DFT results

Within r2SCAN, tetragonal Ag5 Zn1 (P4/mmm) is found to have a DOS(E_F) of 0.25 per eV per atom.
Within r2SCAN, triclinic Ga2 Pd13 (P-1) is found to have a DOS(E_F) of 1.12 per eV per atom.
W4Cr2Al3C3 (C2/c) was studied in r2SCAN, where its DOS(E_F) equals 0.40 per eV per atom.
tetragonal As1 P5 Sr8 (I-4) was studied in r2SCAN+rVV10, where its DOS(E_F) equals 0.91 per eV per atom.
tetragonal Fe2 Ir1 W1 (I-4m2) was studied in r2SCAN, where its DOS(E_F) equals 0.72 per eV per atom.
SrNiRuB2 (I-4m2) was studied in r2SCAN, where its DOS(E_F) equals 0.12 per eV per atom.
Within r2SCAN, CaY2Mg5 (I4/mmm) is found to have a DOS(E_F) of 0.68 per eV per atom.
tetragonal Ag3 Ge1 Pd12 (P4/mmm) was studied in r2SCAN, where its DOS(E_F) equals 1.03 per eV per atom.
orthorhombic Al1 Nb2 Zn2 (Cmmm) was studied in r2SCAN, where its DOS(E_F) equals 0.48 per eV per atom.
hexagonal P4 Rh6 Y1 (P-6) was studied in r2SCAN, where its DOS(E_F) equals 0.39 per eV per atom.
TiNi12Ga3 (P4/mmm) was studied in r2SCAN, where its DOS(E_F) equals 0.60 per eV per atom.
monoclinic Sc2 Se1 (C2/m) was studied in r2SCAN, where its DOS(E_F) equals 0.66 per eV per atom.
Within r2SCAN+rVV10, monoclinic Ag4 Sb1 Se4 (C2/m) is found to have a DOS(E_F) of 0.31 per eV per atom.
Within r2SCAN, orthorhombic Cu1 Y6 Zn5 (Cmmm) is found to have a DOS(E_F) of 0.84 per eV per atom.
Within r2SCAN, hexagonal Ga3 Ge1 La2 (P-6m2) is found to have a DOS(E_F) of 0.41 per eV per atom.
Within r2SCAN, monoclinic As1 N2 Pu4 Sb2 (C2/m) is found to have a DOS(E_F) of 0.63 per eV per atom.
Within r2SCAN, tetragonal Au1 Y5 Zn4 (P4/mmm) is found to have a DOS(E_F) of 0.83 per eV per atom.
orthorhombic Ga6 Pd5 Y3 (Pmmn) was studied in r2SCAN, where its DOS(E_F) equals 0.46 per eV per atom.
Within r2SCAN, monoclinic cobalt monogermanide (C2/m) is found to have a DOS(E_F) of 0.60 per eV per atom.
Within r2SCAN, orthorhombic B4 Er1 Ni1 (Pbam) is found to have a DOS(E_F) of 0.28 per eV per atom.
Within r2SCAN, Y3PdGe3 (C2/m) is found to have a DOS(E_F) of 0.42 per eV per atom.
orthorhombic Ir3 Mn1 (Pmmn) was studied in r2SCAN, where its DOS(E_F) equals 1.02 per eV per atom.
Within r2SCAN, orthorhombic Ni2 Sc3 Zn9 (Immm) is found to have a DOS(E_F) of 0.64 per eV per atom.
monoclinic Ni3 Sb2 Te2 (C2/m) was studied in r2SCAN, where its DOS(E_F) equals 0.55 per eV per atom.